Compound	Space group	Theory	Result
Ag2HgSnTe4	Fmm2, No. 42	OFR2	conventional cell volume 1057 Å³; number of formula units Z 4
As4Te3	R-3m	DFT (PBEsol)	conventional cell volume (hexagonal axes) 522.7 Å³; number of formula units Z 3